| Compound | Symmetry | Method | Width of the hyperbolic region [eV] | Average interband ε₂ between 800 and 2500 nm |
|---|---|---|---|---|
| Sr₂Cu₆Zn₃ | R3̄c | DFT-r2SCAN | 0.00 | 33 |